[DFT (r2SCAN)] Cu3Ge in P63/mmc, No. 194: magnetic moment = 0.00 μB/formula unit
[PBE+D3] SbOF in P21/c, No. 14: net magnetic moment = 0.00 μB per formula unit
[PBEsol+U] Gd3GaO in Pm-3m, No. 221 (remark: not the ground state): net moment = 21.86 μB/formula unit
[hybrid DFT (HSE06)] Hg5CdS6 in C2, No. 5: total magnetic moment = 0.00 μB/formula unit
[DFT (PBE)] PbFe2O4 in Ama2, No. 40 (remark: not the ground state): net magnetic moment = 10.00 μB per formula unit
[DFT (PBE)] Co4MnW3P4 in Pm, No. 6 (remark: another spin order may be lower): magnetic moment = 3.83 μB per formula unit
[DFT (r2SCAN)] NaV7O8 in Fm-3m, No. 225: magnetic moment per formula unit = 0.00 μB
[DFT (PBEsol)] Ti2Co3IrPt2 in C2/m, No. 12 (remark: another spin order may be lower): magnetic moment = 2.27 μB per formula unit
[DFT (r2SCAN)] RbPt2Al2 in I4/mmm, No. 139: magnetic moment = 0.00 μB/formula unit
[DFT (r2SCAN)] Fe5Si3 in P63/mcm, No. 193: net magnetic moment per f.u. = 0.00 μB
[DFT (r2SCAN)] FeCoRuAl in F-43m: magnetic moment per formula unit = 4.7 μB
[DFT (r2SCAN)] DyAgSi in P-62m (remark: 4f moments left out): magnetic moment = 0.00 μB per formula unit